First-principles data

When electrons in IrAl3 (P63/mmc) is calculated with HSE06 + SOC, the maximum PF/τ at room temperature is 0.31 ×10¹⁰ W/(m K² s), the maximum PF/τ at 600 K is 0.97 ×10¹⁰ W/(m K² s) and the maximum PF/τ at 900 K is 1.4 ×10¹⁰ W/(m K² s). When negative charge carriers (e⁻) in tetragonal AgBHg$_{2}$Se$_{4}$ (I$\bar{4}$, tetragonal) is calculated with HSE06 + SOC, the peak τ-scaled power factor σS²/τ at 900 K under the constraint abs(S) ≥ 100 μV K⁻¹ is 5.9 ×10¹⁰ W/(m K² s). When valence-band holes in orthorhombic ordered CdSe$_{0.25}$S$_{0.75}$ (Pmn2$_{1}$, orthorhombic) is calculated with HSE06 + SOC, the peak τ-scaled power factor σS²/τ at room temperature under the constraint abs(S) ≥ 100 μV K⁻¹ is 6.8 ×10¹⁰ W/(m K² s). When negative charge carriers (e⁻) in B32 InNa is calculated with r2SCAN + SOC (remark: The undoped crystal's own electrons and holes change the coefficient by 10 μV/K or more up to 10²¹ per cm³ at 300 K, up to 10²¹ at 600 K and up to 10²¹ at 900 K, and the second set's often at heavier doping and lower temperature too. Those values hang on the overlap, and on giving electrons and holes the same relaxation time. r2SCAN can close a real gap. HSE06 gives these bands no gap), the maximum PF/τ at room temperature is 8.5 ×10¹⁰ W/(m K² s), the maximum PF/τ at 600 K is 31 ×10¹⁰ W/(m K² s) and the maximum PF/τ at 900 K is 62 ×10¹⁰ W/(m K² s). We ran r2SCAN + SOC on valence-band holes in monoclinic AuPSr$_{2}$ (P2$_{1}$/m, monoclinic) (remark: The undoped crystal's own electrons and holes change the coefficient by 10 μV/K or more up to 10¹⁹ per cm³ at 900 K, and the second set's often at heavier doping and lower temperature too. Those values hang on the gap, and on giving electrons and holes the same relaxation time. r2SCAN usually makes a gap too narrow. HSE06 gives these bands a gap of 1.18 eV) and found that its peak τ-scaled power factor σS²/τ at room temperature under the constraint abs(S) ≥ 100 μV K⁻¹ is 18 ×10¹⁰ W/(m K² s). We ran r2SCAN + SOC on negative charge carriers (e⁻) in CoSb$_{3}$ skutterudite (remark: The undoped crystal's own electrons and holes change the coefficient by 10 μV/K or more up to 10¹⁹ per cm³ at 600 K and up to 10²⁰ at 900 K, and the second set's often at heavier doping and lower temperature too. Those values, of which some even have their sign reversed, hang on the gap, and on giving electrons and holes the same relaxation time. HSE06 gives these bands a gap of 0.65 eV) and found that its maximum PF/τ at room temperature is 39 ×10¹⁰ W/(m K² s), its maximum PF/τ at 600 K is 62 ×10¹⁰ W/(m K² s) and its maximum PF/τ at 900 K is 83 ×10¹⁰ W/(m K² s). We ran HSE06 + SOC on valence-band holes in triclinic Ag$_{6}$F$_{2}$SSe (P1, triclinic) and found that its maximum PF/τ at room temperature is 11 ×10¹⁰ W/(m K² s), its maximum PF/τ at 600 K is 22 ×10¹⁰ W/(m K² s) and its maximum PF/τ at 900 K is 30 ×10¹⁰ W/(m K² s). When holes in HgBeTe2 (I-42d) is calculated with r2SCAN + SOC, the maximum PF/τ at room temperature is 5.5 ×10¹⁰ W/(m K² s), the maximum PF/τ at 600 K is 16 ×10¹⁰ W/(m K² s) and the maximum PF/τ at 900 K is 31 ×10¹⁰ W/(m K² s). When valence-band holes in trigonal Ba$_{3}$Nb$_{2}$O$_{9}$Sr (P$\bar{3}$m1, trigonal) is calculated with r2SCAN + SOC, the maximum PF/τ at room temperature is 25 ×10¹⁰ W/(m K² s), the maximum PF/τ at 600 K is 38 ×10¹⁰ W/(m K² s) and the maximum PF/τ at 900 K is 43 ×10¹⁰ W/(m K² s). When negative charge carriers (e⁻) in monoclinic BiKO$_{2}$ (C2/c, monoclinic) is calculated with r2SCAN + SOC, the maximum PF/τ at room temperature is 3.9 ×10¹⁰ W/(m K² s), the maximum PF/τ at 600 K is 10 ×10¹⁰ W/(m K² s) and the maximum PF/τ at 900 K is 18 ×10¹⁰ W/(m K² s). We ran r2SCAN + SOC on negative charge carriers (e⁻) in monoclinic CoP$_{2}$ (P2$_{1}$/c, monoclinic) (remark: The undoped crystal's own electrons and holes change the coefficient by 10 μV/K or more up to 10¹⁹ per cm³ at 600 K and up to 10²⁰ at 900 K, and the second set's often at heavier doping and lower temperature too. Those values, of which some even have their sign reversed, hang on the gap, and on giving electrons and holes the same relaxation time. r2SCAN usually makes a gap too narrow. HSE06 gives these bands a gap of 0.77 eV) and found that its maximum PF/τ at room temperature is 43 ×10¹⁰ W/(m K² s), its maximum PF/τ at 600 K is 80 ×10¹⁰ W/(m K² s) and its maximum PF/τ at 900 K is 100 ×10¹⁰ W/(m K² s). We ran r2SCAN + SOC on negative charge carriers (e⁻) in triclinic AgScCr$_{2}$O$_{8}$·2H$_{2}$O (P$\bar{1}$, triclinic) and found that its maximum PF/τ at room temperature is 13 ×10¹⁰ W/(m K² s), its maximum PF/τ at 600 K is 16 ×10¹⁰ W/(m K² s) and its maximum PF/τ at 900 K is 16 ×10¹⁰ W/(m K² s).